Simulation summary

When SrCaAg2Zn2Si4 in C222 is calculated with DFT-HSE06, the unit cell volume is 384.8 Å³ and the number of formula units Z is 2. When Ho6Ir2Au in P-6 is calculated with DFT-r2SCAN, the unit cell volume is 217.8 Å³ and the number of atoms in the cell is 9. When BaPdGeSi2 in I4mm is calculated with rev-vdW-DF2, the unit cell volume (10 atoms) is 210.8 Å³. When Na2CuV2F14 in C2 is calculated with HSE06+D3, the unit cell volume (Z = 4) is 1009 Å³. We ran MACE-MPA-0 (machine-learned potential) on Heusler TiFe2Sn in Fm-3m and found that its unit cell volume (16 atoms) is 220.1 Å³. When TiRu5Si4 in P4/mmm is calculated with WC, the unit cell volume is 128.7 Å³ and the number of atoms in the cell is 10. When Pd48SiP15 in Cm is calculated with DFT-r2SCAN, the unit cell volume is 1875 Å³, the number of formula units Z is 2 and the volume per atom is 14.65 Å³. When YAuS2 in R-3m is calculated with r2SCAN+rVV10, the unit cell volume (hexagonal axes) is 248.5 Å³ and the number of formula units Z is 3. When zinc selenide in P42/mnm is calculated with DFT-PBEsol, the unit cell volume (8 atoms) is 188.4 Å³ and the volume per atom is 23.54 Å³. When Ca3Al4Cd2 in P-62m is calculated with MACE-MPA-0 (machine-learned potential), the unit cell volume is 213.3 Å³ and the number of formula units Z is 1. When FePdNi in Imm2 is calculated with DFT-PBEsol, the unit cell volume (Z = 2) is 73.40 Å³. When In2NP in P-4m2 is calculated with DFT-PBEsol, the unit cell volume is 80.08 Å³ and the number of formula units Z is 1. We ran DFT-PBEsol on aluminum and found that its unit cell volume is 64.90 Å³ and its number of atoms in the cell is 4. We ran rigid-ion Morse (force field) on zinc oxide and found that its unit cell volume is 46.52 Å³ and its number of atoms in the cell is 4. When silicon monosulfide in Cmcm is calculated with DFT-HSE06, the unit cell volume is 203.8 Å³ and the number of atoms in the cell is 8. We ran PET-OMat-S (machine-learned potential) on Cu3AsSe4 in P-43m and found that its unit cell volume is 176.9 Å³, its number of formula units Z is 1 and its volume per atom is 22.11 Å³. When La3Si4 in Cmcm is calculated with DFT-r2SCAN, the unit cell volume (28 atoms) is 677.0 Å³. When magnesium hexafluorotitanate in R-3 is calculated with r2SCAN+U, the unit cell volume (hexagonal axes, Z = 3) is 318.0 Å³. When InSbS2 in P4/mmm is calculated with MS-B86bl, the unit cell volume is 93.84 Å³, the number of formula units Z is 1 and the volume per atom is 23.46 Å³. When body-centered tetragonal indium is calculated with PET-OMAD-S (machine-learned potential) (remark: doubtful), the unit cell volume (2 atoms) is 51.19 Å³. When CuV(PO4)2 in P21/m is calculated with DFT-r2SCAN, the unit cell volume (Z = 2) is 269.8 Å³. When Fr2KI3 in P-3m1 is calculated with r2SCAN+rVV10, the unit cell volume is 321.7 Å³ and the number of formula units Z is 1. When B2 AgGd in Pm-3m is calculated with DFT-r2SCAN, the unit cell volume is 48.57 Å³, the number of formula units Z is 1 and the volume per atom is 24.28 Å³. We ran DFT-r2SCAN on SnGe3 in R3m and found that its unit cell volume (hexagonal axes) is 310.3 Å³ and its number of atoms in the cell is 12.